Calculated properties

We ran Stillinger-Weber (force field) on rhombohedral CdHg4SeTe4 (R3m) and found that its lowest zone-center optical phonon frequency (negative if imaginary) is 23.51 cm^-1. We ran DFT-r2SCAN on SrPt2InGe (P21/m) and found that its resistivity–mean free path product along the worst axis is 21.1 ×10⁻¹⁶ Ω m². We ran r2SCAN+rVV10 on Pt6Si5 (001) on SrTa4O11 (11-20) and found that its shortest distance across the interface is 1.63 Å and its interfacial dipole is 0.09 eV. When tetragonal Ca2ORa2Sb2 (I4/mmm) is calculated with r2SCAN+rVV10, the main component V_zz of the EFG tensor at Sb is 3.30 ×10²¹ V/m², the η_Q(Sb) is 0.00, the modulus of the antimony nuclear quadrupole coupling e²Qq/h is 43.4 MHz, the position of the highest-frequency peak in the antimony NQR spectrum is 13.0 MHz, the main component V_zz of the EFG tensor at O is 0.119 ×10²¹ V/m² and the η_Q(O) is 0.00. We ran r2SCAN+D4 on orthorhombic GeS (Pnma) and found that its elastic shear modulus is 23 GPa and its E is 54 GPa. We ran DFT-r2SCAN on monoclinic AuCa2Ga (P2_1/m) and found that its CIE 1976 lightness is 85, its a* is -2, its colour coordinate b* is 12 and its CIELAB chroma C* is 12. When P2Br4 (P-1) is calculated with r2SCAN+rVV10, the hole effective mass at 27° from the normal to the bc plane is 0.82 mₑ, the m_h* at 6° from [110] is 2.5 mₑ and the m_h* (6° from c*) is 6.8 mₑ. We ran DFT-r2SCAN on cubic Cs2F6InRb (Fm-3m) and found that its electron density-of-states effective mass is 0.51 mₑ, its conduction band effective density of states N_c at 300 K is 9.1e+18 cm⁻³, its spacing of the two lowest CBs is 2.08 eV, its m_h is 2.6 mₑ, its effective hole mass for density of states calculations is 16 mₑ and its N_v at 300 K is 1.7e+21 cm⁻³.